{"formula": "orthorhombic Sc3Mn2IrGe3", "sg": "#38", "xc": "BLYP", "remark": "other calculations of this phase find no net moment", "net magnetic moment [μB/formula unit]": 5.42}
{"formula": "tetragonal dicobalt boride", "sg": "#140", "xc": "OFR2", "net magnetic moment [μB/formula unit]": 2.27}